ScAgSe2 (P-3m1), +0.75% biaxial strain in the (10-10) plane
functional: HSE06 hybrid DFT
c-axis length: 6.724 angstrom
density ρ: 5.834 g cm⁻³
average nearest-neighbour interatomic distance: 2.757 angstrom
distance from silver to the closest atom in its first coordination shell: 2.875 angstrom
first-shell Ag bond distance (max.): 2.910 angstrom
strain along the (10-10) plane normal: -0.625 %
experiment: unstrained ScAgSe2 (orthorhombic, AgErSe2 type, P212121): density = 5.33 g/cm³ (X-ray density)